Simulation summary

Calculations on SrPd3S4 [Pm-3n, no. 223] with r2SCAN meta-GGA yield a cell volume per atom of 19.2 Å3/atom.